First-principles data

formula; symmetry; theory; shear modulus [GPa]; Young's modulus (Y) [GPa]; Poisson's coefficient ν; crystallographic density D_x [g/cc]; bulk modulus of elasticity [GPa]; elastic anisotropy (universal index)
ordered Hg0.5Cd0.5S; I-42d; r2SCAN+rVV10; 14.6; 40.5; 0.39; 6.19; 62.5; 1.6